First-principles data

1. Cr2 O6 Sc1 Y1 (R3): r2SCAN+U and HSE06 static dielectric constant ε0 14.2